DFT results

At the r²SCAN level, Nb2Rh5Si [Pbam] shows a 4d-projected electron count per Nb site in the occupied bands of 4.0, an occupied Nb 4d band center relative to the Fermi level of -4.02 eV, a 4d-projected electron count per Rh site in the occupied bands of 8.3, an occupied Rh 4d band center relative to the Fermi level of -3.67 eV, a 3p-projected electron count per Si site in the occupied bands of 2.8 and an occupied Si 3p band center relative to the Fermi level of -5.07 eV.
At the r²SCAN level, CsTeF5 [Pnma, #62] shows a 2p-projected electron count per F site in the occupied bands of 5.6 and an occupied F 2p band center relative to the valence band maximum of -2.93 eV.
At the r²SCAN level, BiSn8Ba3 [P3m1, #156] shows a 5p-projected electron count per Ba site in the occupied bands of 6.0, an occupied Ba 5p band center relative to the Fermi level of -14.41 eV, a 5s-projected electron count per Sn site in the occupied bands of 1.6, an occupied Sn 5s band center relative to the Fermi level of -7.00 eV, a 5p-projected electron count per Sn site in the occupied bands of 2.8 and an occupied Sn 5p band center relative to the Fermi level of -2.83 eV.
According to r²SCAN, Sn3Ce [Pm-3m, #221] has a 5p-projected electron count per Sn site in the occupied bands of 2.4 and an occupied Sn 5p band center relative to the Fermi level of -2.89 eV.
At the r²SCAN+U level, NpHg3Se2Cl6 [C2/m, #12] shows a 5d-projected electron count per Hg site in the occupied bands of 9.9, an occupied Hg 5d band center relative to the valence band maximum of -5.81 eV, a 6d-projected electron count per Np site in the occupied bands of 2.2, a 5f-projected electron count per Np site in the occupied bands of 3.8, an occupied Np 5f band center relative to the valence band maximum of -1.02 eV and a 4p-projected electron count per Se site in the occupied bands of 4.6.
According to r²SCAN+U, BiMgCo3O8 [R-3m] has a 6s-projected electron count per Bi site in the occupied bands of 1.3, an occupied Bi 6s band center relative to the valence band maximum of -9.67 eV, a 6p-projected electron count per Bi site in the occupied bands of 1.0, an occupied Bi 6p band center relative to the valence band maximum of -5.67 eV, a 3d-projected electron count per Co site in the occupied bands of 7.2 and an occupied Co 3d band center relative to the valence band maximum of -2.39 eV.
According to r²SCAN, Al3Ta2Hf2 [P6/mmm, #191] has a 5d-projected electron count per Hf site in the occupied bands of 3.0, an occupied Hf 5d band center relative to the Fermi level of -2.09 eV, a 5d-projected electron count per Ta site in the occupied bands of 4.1, an occupied Ta 5d band center relative to the Fermi level of -2.17 eV, a 3p-projected electron count per Al site in the occupied bands of 2.4 and an occupied Al 3p band center relative to the Fermi level of -3.71 eV.
At the r²SCAN+rVV10 level, C10H16F6N10O2Si [P-1, #2] shows a 3p-projected electron count per Si site in the occupied bands of 0.6, an occupied Si 3p band center relative to the valence band maximum of -5.87 eV, a 2p-projected electron count per C site in the occupied bands of 2.3, an occupied C 2p band center relative to the valence band maximum of -5.83 eV, a 2p-projected electron count per O site in the occupied bands of 5.0 and an occupied O 2p band center relative to the valence band maximum of -3.74 eV.
At the r²SCAN level, Na2Rh2GeS6 [C2/m] shows a 4d-projected electron count per Rh site in the occupied bands of 7.8, an occupied Rh 4d band center relative to the valence band maximum of -2.16 eV, a 4s-projected electron count per Ge site in the occupied bands of 1.3, an occupied Ge 4s band center relative to the valence band maximum of -8.62 eV, a 4p-projected electron count per Ge site in the occupied bands of 2.1 and a 3p-projected electron count per S site in the occupied bands of 4.6.
According to r²SCAN+rVV10, C12H23PSe [P-1, #2] has a 2p-projected electron count per C site in the occupied bands of 3.3, a 1s-projected electron count per H site in the occupied bands of 0.7, an occupied H 1s band center relative to the valence band maximum of -5.27 eV, a 3p-projected electron count per P site in the occupied bands of 2.7, a 4p-projected electron count per Se site in the occupied bands of 4.7 and an occupied Se 4p band center relative to the valence band maximum of -0.82 eV.
According to r²SCAN, Ca3Si2As4 [C2/c, #15] has a 3p-projected electron count per Si site in the occupied bands of 2.5, a 4s-projected electron count per As site in the occupied bands of 1.7, an occupied As 4s band center relative to the valence band maximum of -10.07 eV, a 4p-projected electron count per As site in the occupied bands of 4.4 and an occupied As 4p band center relative to the valence band maximum of -1.95 eV.
At the r²SCAN level, ScGdSi [I4/mmm, #139] shows a 5d-projected electron count per Gd site in the occupied bands of 2.2, an occupied Gd 5d band center relative to the Fermi level of -1.74 eV, a 4f-projected electron count per Gd site in the occupied bands of 7.0, an occupied Gd 4f band center relative to the Fermi level of -5.32 eV, a 3d-projected electron count per Sc site in the occupied bands of 1.8 and an occupied Sc 3d band center relative to the Fermi level of -1.58 eV.
At the r²SCAN level, Ni2CaAsP [I4mm, #107] shows a 3p-projected electron count per P site in the occupied bands of 4.0 and an occupied P 3p band center relative to the Fermi level of -4.74 eV.
At the r²SCAN+rVV10 level, Au2PdTe6 [P-31m, #162] shows a 4d-projected electron count per Pd site in the occupied bands of 9.1, an occupied Pd 4d band center relative to the Fermi level of -3.77 eV, a 5d-projected electron count per Au site in the occupied bands of 9.5, an occupied Au 5d band center relative to the Fermi level of -4.98 eV, a 5s-projected electron count per Te site in the occupied bands of 1.9 and an occupied Te 5s band center relative to the Fermi level of -11.66 eV.
According to r²SCAN, ordered In0.5Al0.5N [Pna21, #33] has a 2p-projected electron count per N site in the occupied bands of 4.4 and an occupied N 2p band center relative to the valence band maximum of -2.10 eV.
According to r²SCAN, Ba3SiN3H [Cmce, #64] has a 1s-projected electron count per H site in the occupied bands of 1.6 and an occupied H 1s band center relative to the valence band maximum of -2.94 eV.
According to r²SCAN, Ga2In9Mg [P4/mmm, #123] has a 5s-projected electron count per In site in the occupied bands of 1.3, an occupied In 5s band center relative to the Fermi level of -4.70 eV, a 5p-projected electron count per In site in the occupied bands of 1.8, an occupied In 5p band center relative to the Fermi level of -3.69 eV, a 4s-projected electron count per Ga site in the occupied bands of 1.5 and an occupied Ga 4s band center relative to the Fermi level of -4.83 eV.
At the r²SCAN level, LaYPtAu [Amm2] shows a 5d-projected electron count per Pt site in the occupied bands of 9.0, an occupied Pt 5d band center relative to the Fermi level of -3.24 eV, a 5d-projected electron count per Au site in the occupied bands of 9.5 and an occupied Au 5d band center relative to the Fermi level of -5.36 eV.
At the r²SCAN level, La4CoZn [F-43m] shows a 3d-projected electron count per Zn site in the occupied bands of 10 and an occupied Zn 3d band center relative to the Fermi level of -6.95 eV.
At the r²SCAN+rVV10 level, SrK4Cl6 [R-3c, #167] shows a 3p-projected electron count per K site in the occupied bands of 6.0, an occupied K 3p band center relative to the valence band maximum of -11.20 eV, a 3p-projected electron count per Cl site in the occupied bands of 5.8 and an occupied Cl 3p band center relative to the valence band maximum of -0.72 eV.
At the r²SCAN level, SnZn2Rh5B2 [P4/mbm, #127] shows a 4d-projected electron count per Rh site in the occupied bands of 8.4, an occupied Rh 4d band center relative to the Fermi level of -3.10 eV, a 3d-projected electron count per Zn site in the occupied bands of 10, an occupied Zn 3d band center relative to the Fermi level of -7.42 eV, a 5s-projected electron count per Sn site in the occupied bands of 1.2 and an occupied Sn 5s band center relative to the Fermi level of -9.01 eV.
According to r²SCAN, GaZr2Mg [P4/mmm, #123] has a 4d-projected electron count per Zr site in the occupied bands of 3.3, an occupied Zr 4d band center relative to the Fermi level of -1.53 eV, a 4s-projected electron count per Ga site in the occupied bands of 1.2, an occupied Ga 4s band center relative to the Fermi level of -6.68 eV, a 4p-projected electron count per Ga site in the occupied bands of 2.7 and an occupied Ga 4p band center relative to the Fermi level of -2.35 eV.
At the r²SCAN level, W2AgLaO8 [P-1, #2] shows a 5d-projected electron count per W site in the occupied bands of 3.1, an occupied W 5d band center relative to the valence band maximum of -5.49 eV, a 2p-projected electron count per O site in the occupied bands of 4.8 and an occupied O 2p band center relative to the valence band maximum of -3.87 eV.
At the r²SCAN+U level, Fe2(PO4)Cl [C2/c] shows a 3p-projected electron count per Cl site in the occupied bands of 5.6 and an occupied Cl 3p band center relative to the valence band maximum of -3.52 eV.